Computed values

When MgRhCu4 (Cmmm) is calculated with r²SCAN, the volume of the conventional unit cell (Z = 2) is 151.8 Å³ and the volume per atom is 12.65 Å³.